First-principles data

Q: What does DFT-r2SCAN give for Lu2PdP2 (P6_3/mmc, hexagonal)?
A: The net magnetic moment is 0.00 μB/atom.

Task: estimate the DFT-r2SCAN result for RbHTeO3 (Pc, monoclinic).
Answer: density 3.84 g/cm³, energy above competing phases 51 meV/atom and cohesive energy 3.62 eV/atom

Q: What does DFT-r2SCAN give for SrVHO2 (P4/mmm, tetragonal)?
A: The volume is 11.3 Å³/atom.

Q: What does r2SCAN+D4 give for ZrSe2 (R-3m)?
A: The density is 5.15 g/cm³ and the energy above competing phases is 8 meV/atom.
Experiment gives ZrSe2 (P-3m1) a density of 5.47 g/cm³.

Task: estimate the r2SCAN+rVV10 result for Hg2SiTe4 (I-4, tetragonal).
Answer: net magnetic moment 0.00 μB/atom

Q: What does r2SCAN+U give for CaNi2O4 (I41/a)?
A: The density is 4.63 g/cm³.

Task: estimate the DFT-r2SCAN result for Pt3Cu2Zn (Cmmm, orthorhombic).
Answer: volume 13.7 Å³/atom

Task: estimate the DFT-r2SCAN result for the (111) face of L12 LaPd3 (Pm-3m, cubic) (film 9.6 angstroms in thickness) (remark: doubtful: it includes the strain energy of another functional's geometry).
Answer: surface energy 1.20 J/m2